{"compound": "orthorhombic silicon monoselenide", "space_group": "Cmcm, #63", "method": "vdW-DF-cx", "total spin moment [μB per formula unit]": 0.00}
{"compound": "tetragonal K₂NpS₄", "space_group": "I4/mmm, #139", "method": "r²SCAN+rVV10", "total spin moment [μB per formula unit]": 0.00}
{"compound": "tetragonal NpRh₂Ge₂", "space_group": "I4/mmm, #139", "method": "DFT-LDA", "total spin moment [μB per formula unit]": 4.01}
{"compound": "orthorhombic Mn₅GeSi₂", "space_group": "Amm2, #38", "method": "r2SCAN meta-GGA", "total spin moment [μB per formula unit]": 14.34}
{"compound": "orthorhombic ErFeC₂", "space_group": "Amm2, #38", "method": "LDA+U", "remark": "other calculations of this phase find no net moment", "total spin moment [μB per formula unit]": 3.27}
{"compound": "Mg5Pd6Si", "space_group": "Cmmm", "method": "r2SCAN meta-GGA", "total spin moment [μB per formula unit]": 0.00}
{"compound": "Pd2Si", "space_group": "P-62m", "method": "DFT-LDA", "total spin moment [μB per formula unit]": 0.00}
{"compound": "monoclinic RbMg₆(BF₄)F₁₂", "space_group": "P2₁/m, #11", "method": "r2SCAN meta-GGA", "total spin moment [μB per formula unit]": 0.00}